[HSE] O6 Sb1 Y1 Zr1 in P-31m: cell volume V = 242.1 Å³, number of formula units Z = 2, volume per atom = 13.45 Å³
[PBEsol+D3] CsNa2Au3Sb2 in R-3m: cell volume V (hexagonal axes, Z = 3) = 625.5 Å³